{"formula": "Ba₃Pd₄Sn₄", "sg": "Immm", "xc": "r2SCAN meta-GGA", "states at the Fermi level per eV per atom of its element (Ba 5d)": 0.48, "states at the Fermi level per eV per atom of its element (Pd 4d)": 0.27, "states at the Fermi level per eV per atom of its element (Sn 5s)": 0.045, "states at the Fermi level per eV per atom of its element (Sn 5p)": 0.81}
{"formula": "half-Heusler TaPtGa", "xc": "r2SCAN meta-GGA", "remark": "doubtful", "hole mass (harmonic mean over directions) [m_e]": 0.494}
{"formula": "CsCuHfTe3", "sg": "Cmcm", "xc": "r²SCAN+rVV10", "density [g/cm³]": 6.64, "energy above competing phases [meV/atom]": -21, "cohesive energy [eV/atom]": 4.11}
{"formula": "Bi3Se4", "sg": "R-3m", "xc": "HSE06+D3(BJ)", "calculated band gap [eV]": 0.0}
{"formula": "Mg3HgO4", "sg": "Cmmm", "xc": "r2SCAN meta-GGA", "elastic constant (C11) [GPa]": 260, "elastic constant (C12) [GPa]": 134, "elastic constant (C13) [GPa]": 72.9, "elastic constant (C22) [GPa]": 224, "elastic constant (C23) [GPa]": 109, "elastic constant (C33) [GPa]": 269}
{"formula": "Zr₁₅VSi₁₆", "sg": "Cm", "case": "V in dilute solid solution", "xc": "r2SCAN meta-GGA", "heat of solution of the dopant [eV]": -0.05, "heat of solution of the dopant at saturation [eV]": 1.18, "change of volume by one atom of the dopant [Å³]": -7.6, "binding energy of the dopant with a vacancy [eV]": 0.20}
{"formula": "ScPdNi₄", "sg": "F-43m", "case": "uniaxially strained by -1.5% along [110]", "xc": "r2SCAN meta-GGA", "remark": "without LO-TO splitting", "top optical phonon [cm⁻¹]": 372}
{"formula": "Y₃Ni₇Al₂", "sg": "R-3m", "xc": "r2SCAN meta-GGA", "absorption of a small sphere in water (400 to 700 nm) [μm²/μm³]": 19, "absorption of a small sphere in water (700 to 1350 nm) [μm²/μm³]": 4.5}